DFT results

HSE06 hybrid DFT run on Li2BeSiO4 [I-4] finished: computed band gap = 8.2 eV
r2SCAN meta-GGA run on AuTiB [Cmcm] finished: states at the Fermi level per eV per atom of its element (Ti 3d) = 0.76, states at the Fermi level per eV per atom of its element (Au 5d) = 0.083, states at the Fermi level per eV per atom of its element (B 2p) = 0.077